First-principles data

DFT-r2SCAN gives Ba2CuScO4 (space group P4/mmm) a magnetic moment of 0.00 μ_B/atom.
DFT-r2SCAN gives TiGe₂N₄ (space group P-3m1) a magnetic moment of 0.00 μ_B/atom.
DFT-r2SCAN predicts that HfVZn2 (space group R3m) (remark: the magnetic order is undecided) has a magnetic moment of 0.15 μ_B/atom.
v2-sregTM gives Cu₂PdCo₄Ni (space group P4/mmm) a magnetic moment of 1.00 μ_B/atom.
DFT-HSE06 predicts that YPaC₂ (space group R-3m) has a magnetic moment of 0.00 μ_B/atom.
DFT-r2SCAN gives SrCa3 (space group Pmm2) a magnetic moment of 0.02 μ_B/atom.
WC gives ScTiCo₄ (space group F-43m) (keeping the ScHfCo₄ lattice) a magnetic moment of 0.39 μ_B/atom.
DFT-r2SCAN predicts that BaMo2(PO4)3 (space group R-3c) has a magnetic moment of 0.28 μ_B/atom.